Fe4Ru8Ga3Ge [R-3m] was studied in r²SCAN, where its bulk resistivity times mean free path along the axis where the product is largest equals 33.9 ×10⁻¹⁶ Ω m². The O_As defect in Na3As [P63/mmc, no. 194] (Δμ at the growth limit of lowest defect ΔHf) was studied in r²SCAN with HSE06 band edges, where its E_f(q = +1, EF = E_VBM) equals 0.23 eV and its E_f(q = 0, EF = E_VBM) equals 0.96 eV. Ti3ZnGa4 [Pmna, no. 53] was studied in r²SCAN, where its N_3d(EF) of Ti in states/(eV·Ti atom) equals 1.02, its N_3d(EF) of Zn in states/(eV·Zn atom) equals 0.010, its N_4s(EF) of Ga in states/(eV·Ga atom) equals 0.013 and its N_4p(EF) of Ga in states/(eV·Ga atom) equals 0.13. Within r²SCAN, NaSbCl2F4 [P42/m, no. 84] (remark: without LO-TO splitting) is found to have an ω_max(Γ) of 623 cm^-1. Zn3V2O8 [C2/c, no. 15] was studied in r²SCAN, where its C11 equals 183 GPa, its C12 equals 83.8 GPa, its C13 equals 80.7 GPa, its C22 equals 112 GPa, its C23 equals 65.9 GPa and its C33 equals 155 GPa. BaGeTeO6 [P312, no. 149] was studied in r²SCAN, where its K0 equals 106 GPa. Ba2SrSnSe4 [P2/m, no. 10] was studied in r²SCAN and r²SCAN+rVV10 (remark: has imaginary modes), where its optical permittivity ε_opt equals 6.43, its refractive index (RI) equals 2.54, its refractive index anisotropy (Δn) equals 0.094, its sub-bandgap reflectance equals 0.189, its electronic polarizability equals 39.8 Å³ per formula unit and its wavenumber of the highest-lying longitudinal polar phonon equals 185 cm^-1. Within r²SCAN, Ca2TaN3 [Cmc21] (at 600 K) is found to have an upper cut-off frequency enclosing 50% of the integrated spectral thermal conductivity κ(ω) for 100 nm grains of 80 cm^-1 and an upper cut-off frequency enclosing 90% of the integrated spectral thermal conductivity κ(ω) for 100 nm grains of 217 cm^-1. Tb3HfS6 [P21/m, no. 11] was studied in r²SCAN+rVV10, where its E_f equals -2.26 eV/atom. Within PBEsol+U, stannite Cu2ZnSiTe4 [I-42m, no. 121] ([110] axis strained uniaxially by +0.75%) is found to have a calculated smallest direct gap of 0.422 eV. As measured, unstrained Cu2ZnSiTe4 (stannite, I-42m) has a band gap of 1.47 eV (300 K, direct). CaNi3Si2 [P6/mmm, no. 191] (ε_biax = -2% in the (10-10) plane) was studied in GGA-PBEsol, where its D(E) averaged from about 0.2 eV below to about 0.2 eV above EF equals 0.604 states/eV per atom, its E(ε) − E(0) equals 10.59 meV atom⁻¹ and its mean in-plane stress (negative in compression) equals -6.334 GPa. Within r²SCAN+rVV10 with HSE06 band edges, the La_Ge defect in TlLaGeSe4 [Pbca, no. 61] is found to have a zero-phonon line for electron capture in charge state 0 of 1.30 eV, a reorganization energy for electron capture by the q = 0 defect of 0.55 eV, a mean phonon energy of the q → q − 1 electron-capture transition with q = 0 of 18 meV, a lower-bound estimate of the Huang–Rhys parameter S for electron trapping in charge state 0 of 30.5, a configuration-coordinate crossing-point barrier for electron capture by the 0 charge state of 0.26 eV and a luminescence peak if a centre of charge 0 captures an electron radiatively of 0.75 eV. TcBe8Al3 [P3m1, no. 156] was studied in r²SCAN, where its colour parameter L* equals 79, its CIELAB a* equals -3, its colour coordinate b* equals -2 and its chroma C* equals 4. Within r²SCAN + spin-orbit coupling, electrons in the conduction band of YWB4 [Pbam, no. 55] (remark: The undoped crystal's own electrons and holes change the coefficient by 10 μV/K or more up to 10¹⁸ per cm³ at 300 K, up to 10¹⁹ at 600 K and up to 10²⁰ at 900 K, and the second set's often at heavier doping and lower temperature too. Those values hang on the gap, and on giving electrons and holes the same relaxation time. r2SCAN usually makes a gap too narrow. HSE06 gives these bands a gap of 0.44 eV) is found to have a 900 K Seebeck coefficient when doped to 1e+18 carriers per cubic centimeter of -70 μV K⁻¹, a 900 K Seebeck coefficient when doped to 1e+19 carriers per cubic centimeter of -90 μV K⁻¹, a 900 K Seebeck coefficient when doped to 1e+20 carriers per cubic centimeter of -216 μV K⁻¹ and a 900 K Seebeck coefficient when doped to 1e+21 carriers per cubic centimeter of -142 μV K⁻¹. Within r²SCAN, Sc2MnPdC [P4/mmm] is found to have an E_f of -0.62 eV/atom. Within r²SCAN+U, MgCrF5 [P21/c, no. 14] is found to have a magnetic ordering (Curie) temperature of 4.7 K, a T_ord (mean field) of 13 K, a Curie–Weiss temperature of 13 K, a bandwidth of spin-wave excitations of 4.4 meV, a spin-wave stiffness of 2.5 meV Å² and an exchange stiffness A of 0.04 pJ/m.